Computed values

| formula | symmetry | functional | result |
|---|---|---|---|
| CrSnF<sub>7</sub> | P2/c | r2SCAN+U+rVV10 | unit-cell volume 203.8 Å³; number of atoms in the cell 18 |
| B<sub>6</sub>Al<sub>2</sub>P<sub>7</sub>As | P3m1 | PET-OMAD-S (machine-learned potential) | conventional cell volume (Z = 1) 216.7 Å³; volume per atom 13.54 Å³ |
| ZrPt<sub>2</sub>S<sub>2</sub>Se<sub>4</sub> | Cm | HSE06+D3 | cell volume V 395.4 Å³; number of formula units Z 2 |
| CoAl<sub>2</sub>SeO<sub>8</sub> | Cmmm | SevenNet-l3i5 (machine-learned potential) | unit cell volume (Z = 2) 227.5 Å³ |
| La<sub>2</sub>Cr<sub>2</sub>Si<sub>2</sub>C | I4/mmm | r2SCAN+rVV10 | unit cell volume (14 atoms) 259.0 Å³ |
| Mn2FeSn | F-43m | optB88-vdW | unit-cell volume 225.4 Å³; number of atoms in the cell 16; volume per atom 14.09 Å³ |
| Pd<sub>3</sub>SeS<sub>5</sub> | P2<sub>1</sub> | r2SCAN+rVV10 | unit-cell volume (Z = 2) 352.6 Å³ |
| Ni2Te | Cmcm | r2SCAN+rVV10 | volume of the unit cell (Z = 4) 207.1 Å³ |
| GaAl<sub>2</sub>N<sub>3</sub> | P3m1 | PET-OMat-S (machine-learned potential) | cell volume V (6 atoms) 66.09 Å³ |
| Ru<sub>3</sub>Ir | P3m1 | r2SCAN | conventional cell volume (12 atoms) 164.3 Å³; volume per atom 13.69 Å³ |
| CuInSnTe3Se | P1 | WC | volume of the unit cell 213.6 Å³; number of atoms in the cell 7 |
| SnMoSe4 | P-6m2 | LDA | unit cell volume (6 atoms) 129.4 Å³ |
| AlNbCN | P3m1 | PBEsol | unit-cell volume 49.65 Å³; number of atoms in the cell 4; volume per atom 12.41 Å³ |
| MnCrOF<sub>2</sub> | P1 | r2SCAN+U | volume of the unit cell 255.0 Å³; number of formula units Z 4 |
| Hg2PI | R3m | PBE+D3(BJ) | volume of the unit cell (hexagonal axes) 382.3 Å³; number of formula units Z 3 |
| CuGaSTe | Pm | PBE | volume of the unit cell (8 atoms) 216.3 Å³ |